DFT results

- tetragonal Ca₂SnGeF₈ in P4mm, #99: r2SCAN+rVV10 volume of the unit cell 164.8 Å³, number of formula units Z 1
- tetragonal CsCuF₄ in P4/mmm, #123: GGA-PBE unit cell volume 100.4 Å³, number of formula units Z 1, volume per atom 16.74 Å³